We ran HSE06 on CrTi5ZrN7 [#160] and found that its largest spin moment on one atom is 2.412 μB.
We ran PBEsol on SrCuMg2F8 [Cmmm] and found that its largest spin moment on one atom is 0.737 μB.